Zr4CoAg (P4/mmm) by r2SCAN meta-GGA => wavenumber of the lowest-lying optical phonon at the Brillouin zone centre (negative if imaginary) 75.67 cm^-1